Calculated properties

Compound; Symmetry; Functional; Result
Al2YGe2; P-3m1; revTPSS; cell volume V (5 atoms) 102.5 Å³
Mn3Li4Si2; Pm; PBEsol; cell volume V (Z = 1) 123.4 Å³
SrTa2O6; P4/mmm; TPSS; "cell volume V (Z = 1) 125.7 Å³; volume per atom 13.97 Å³"
CoAgSeS; Cm; HSE06; "cell volume V 446.7 Å³; number of formula units Z 6"
TiGa2MgO6; Pna2_1; r2SCAN; cell volume V (40 atoms) 418.4 Å³
La2Pb6Ca7Ge6Si3O34; Pm; r2SCAN; "cell volume V (Z = 1) 878.7 Å³; volume per atom 15.15 Å³"
hcp titanium; -; rev-vdW-DF2; "cell volume V 34.09 Å³; number of atoms in the cell 2; volume per atom 17.05 Å³"
AlW6Ge; Pm-3; PBE; cell volume V (8 atoms) 124.7 Å³
TiNbP; Pnma; r2SCAN; "cell volume V (Z = 4) 179.8 Å³; volume per atom 14.98 Å³"
AlGa4As3PSb; Cm; GFN1-xTB (tight binding); "cell volume V 481.7 Å³; number of formula units Z 2; volume per atom 24.09 Å³"
Ga7NSb6; R3m; r2SCAN; cell volume V (hexagonal axes, Z = 3) 1110 Å³
Nb6Cr7; R-3m; r2SCAN; "cell volume V (hexagonal axes) 571.4 Å³; number of atoms in the cell 39; volume per atom 14.65 Å³"
CuAgBr4; P4_2/m; r2SCAN+rVV10; "cell volume V (Z = 2) 375.8 Å³; volume per atom 31.32 Å³"
CaPbTi2O6; Pmm2; PBEsol; cell volume V (Z = 1) 125.5 Å³
Rb2N2O3Se2S; Pm; AM05; "cell volume V 252.1 Å³; number of formula units Z 1"
SnAl2MgO6; R3; rigid-ion Morse (force field); cell volume V (hexagonal axes, Z = 3) 292.9 Å³
MnCaF6; Fm-3m; r2SCAN; "cell volume V 532.7 Å³; number of atoms in the cell 32"
Na2ThF6; P321; r2SCAN+rVV10; "cell volume V 115.0 Å³; number of formula units Z 1"
monoclinic copper germanium sulfide; -; BEEF-vdW; "cell volume V 465.1 Å³; number of atoms in the cell 24"
TaO(AsO4); P4/n; PBEsol; "cell volume V 174.2 Å³; number of atoms in the cell 14"
CeFr2I4Br2; Imm2; r2SCAN+rVV10; "cell volume V 790.0 Å³; number of formula units Z 2"
Al2Li2S3Se; C2; r2SCAN+D3(BJ)-ATM; "cell volume V 324.4 Å³; number of formula units Z 2"
BiCa4Te2Br; Cccm; PBEsol; cell volume V (32 atoms) 994.7 Å³
LiAuZn2Ge; I4mm; r2SCAN; "cell volume V 174.2 Å³; number of formula units Z 2"